DFT results

1. Pd₂Cu₃ (space group C2/m): r²SCAN ρλ along the worst axis 13.2 ×10⁻¹⁶ Ω m²
2. Zr₃Nb₃N₄ (space group R32), at the lattice parameters of Zr₃Mo₃N₄: SG4 calculated band gap 0.00 eV
3. LiB2N2H11 (space group P21/c): r2SCAN+rVV10 shifted to the HSE06 gap direct optical absorption onset E_onset at 1 μm⁻¹ 6.48 eV, calculated absorption edge offset above E_g 0.12 eV, direct optical absorption onset E_onset at 10 μm⁻¹ 7.98 eV, direct optical absorption coefficient α at λ = 589 nm 0.00 per μm, ideal solar cell efficiency for a 0.5 μm thick absorber with direct absorption only 0.0 %
4. LaIr₂O₆ (space group P-31m): r²SCAN principal EFG component V_zz at the La site -6.88 ×10²¹ V/m², EFG asymmetry (La) 0.00, La quadrupolar coupling constant C_Q (absolute value) 34.3 MHz, highest NQR transition frequency for La 7.34 MHz, principal EFG component V_zz at the O site -6.31 ×10²¹ V/m², EFG asymmetry (O) 0.88
5. AgBi3O2(PO4)2 (space group P1), Sr on Ag's site: r2SCAN with HSE06 band edges FWHM at 300 K of the luminescence from hole capture by a centre of charge 0 0.66 eV
6. C30H38N6O4 (space group P-1): r2SCAN+rVV10 convex hull distance ΔE_hull 148 meV per atom, atomisation energy per atom 4.80 eV atom⁻¹, volumetric mass density 1.37 g/cm^3
7. AlB2-type NbB2 (space group P6/mmm): PBEsol electron-phonon-coupling-weighted log-average phonon energy 33.0 meV, clean-limit London penetration depth 30 nm, superconducting coherence length in the clean limit 80 nm, superconducting gap variation over the Fermi surface 50 %, electron–phonon coupling constant times mean square phonon energy 1462 meV²
8. KTlSiSe₃ (space group C2/m): r2SCAN+rVV10 shifted to the HSE06 gap 589 nm refractive index along an indicatrix axis inclined at 19° to a 2.51, refractive index for 589 nm light polarised parallel to the b-axis 2.54, refractive index (589 nm, 52° from c) 2.75
9. Ba₃Au₄In₇ (space group C2/m): r²SCAN compression modulus 51 GPa
10. LaRhPtGa₂ (space group P4/nmm): r²SCAN average atomic basin volume of lanthanum from Bader analysis 21.1 Å3, average atomic basin volume of rhodium from Bader analysis 20.3 Å3, average atomic basin volume of platinum from Bader analysis 25.7 Å3, average atomic basin volume of gallium from Bader analysis 14.3 Å3
11. K₂ZnSiSe₄ (space group Fddd): r2SCAN+rVV10 (remark: without LO-TO splitting) highest optical phonon frequency at Γ 434 cm-1
12. LiTl₂ZnCl₅ (space group Cmc2₁): r2SCAN+rVV10 distance between the nearest zinc and chlorine atoms 2.23 angstrom, distance between the nearest lithium and chlorine atoms 2.38 angstrom, distance between the nearest thallium and chlorine atoms 3.02 angstrom
13. LaRh3P2 (space group C2/m): r²SCAN E_f -1.13 eV atom⁻¹
14. C₂₈H₄₆Li₂N₄ (space group P-1): r2SCAN+rVV10 shifted to the HSE06 gap calculated absorption edge offset above E_g 0.02 eV, ideal solar cell efficiency for a 0.5 μm thick absorber with direct absorption only 13.4 %
15. Sc3In3Sb2S4 (space group P-1): PBEsol volume 23.3 Å³ per atom
16. Ga2SiSe (space group I-42d): r²SCAN single-axis rms displacement u_rms (Ga, 298 K) 0.102 angstrom, single-axis rms displacement u_rms (Si, 298 K) 0.094 angstrom, single-axis rms displacement u_rms (Se, 298 K) 0.091 angstrom
17. LaPd₄Te₂ (space group P4₂/mnm): r²SCAN volumetric mass density 9.59 g/cm^3, decomposition energy ΔE_d (compound minus competing phases) -22 meV per atom, atomisation energy per atom 4.36 eV atom⁻¹, density of states at the Fermi level 0.55 per eV per atom
18. CsKBaCdBi2 (space group Pmc21): r2SCAN+rVV10 principal EFG component V_zz at the Cs site -8.67 ×10²¹ V/m², EFG asymmetry (Cs) 0.85, Cs quadrupolar coupling constant C_Q (absolute value) 0.719 MHz, highest NQR transition frequency for Cs 0.142 MHz, principal EFG component V_zz at the K site -0.95 ×10²¹ V/m², EFG asymmetry (K) 0.54
19. La₁₅Ni₈O₃₂ (space group Cm): r2SCAN+U net magnetic moment μ 0.24 Bohr magnetons per atom
20. Y₂CoNiC (space group P4/mmm): r²SCAN shear modulus 58.6 GPa, Young's modulus 150 GPa, Poisson's coefficient ν 0.28, volumetric mass density 5.93 g/cm^3, bulk modulus (K) 112 GPa, universal elastic anisotropy (A_U) 1.9
21. Mg₁₄FeBi (space group P-6m2): r²SCAN spontaneous magnetization 0.096 T, spin polarization ratio at the Fermi level -8 %
22. ZnTeO₄ (space group C2/c), calculated at 600 K: r²SCAN wavenumber below which vibrational modes carry 50% of the heat current 54 cm-1, wavenumber below which vibrational modes carry 90% of the heat current 230 cm-1
23. Ba₂BiZnO₆ (space group Fm-3m): r²SCAN Ba 5d contribution to N(E_F) in states per eV per Ba atom 0.023, Bi 6s contribution to N(E_F) in states per eV per Bi atom 0.001, Bi 6p contribution to N(E_F) in states per eV per Bi atom 0.014, Zn 3d contribution to N(E_F) in states per eV per Zn atom 0.25, O 2p contribution to N(E_F) in states per eV per O atom 0.82
24. w-AlN, Ru_Al: HSE06 (2-/-) thermodynamic transition level above the valence band edge 4.33 eV, (2-/-) thermodynamic transition level below the conduction band edge 1.27 eV
25. Nb12SnGe3 (space group Fm-3), (111) surface: r²SCAN γ_surf 1.95 J/m2
26. Sr₂Sn₄Sb₃As (space group Cm): optB88-vdW formation energy referenced to the R-3m phases of SrSn₂Sb₂ and SrSn₂As₂ 7.582 meV per atom
27. YMn₂Ga₅ (space group I4/mmm): r²SCAN net magnetic moment μ 0.00 Bohr magnetons per atom
28. ZnSc5S8 (space group F-43m): r²SCAN distance between the nearest zinc and sulfur atoms 2.37 angstrom, distance between the nearest scandium and sulfur atoms 2.44 angstrom
29. YSc₃Se₆ (space group P2₁/m), Br_Se, site 2e, (x, y, z) = (0.45, 0.25, 0.11), μ limit with the lowest defect E_form: r2SCAN with HSE06 band edges formation energy with the Fermi level at midgap -0.58 eV
30. TaNbC2 (space group P-3m1): PBEsol volume 12.9 Å³ per atom
31. Ba₃SmRu₂O₉ (space group P6₃/mmc): r2SCAN shifted to the HSE06 gap (remark: 4f levels left out) calculated absorption edge offset above E_g 0.26 eV, direct optical absorption onset E_onset at 10 μm⁻¹ 1.95 eV, direct optical absorption coefficient α at λ = 589 nm 9.4 per μm, ideal solar cell efficiency for a 0.5 μm thick absorber with direct absorption only 22.3 %
32. spinel ZnGa₂O₄ (space group Fd-3m), structure from r2SCAN relaxation: DD-r2SCANH with spin-orbit coupling calculated band gap 5.64 eV